DFT results

LaY7O12 (C2/c, monoclinic), V_O, site 8f at 0.13 0.36 0.03 by DD-RSH-CAM → transition level above valence band (+2/+1) 4.03 eV, transition level below conduction band (+2/+1) 2.89 eV, transition level above valence band (+1/0) 5.12 eV, transition level below conduction band (+1/0) 1.80 eV, transition level above valence band (0/-1) 6.14 eV, transition level below conduction band (0/-1) 0.79 eV
MgCd4S5 (R3m), Li on Mg's site by r2SCAN+rVV10 with HSE06 band edges → transition level above valence band (0/-1) 0.33 eV, transition level below conduction band (0/-1) 2.06 eV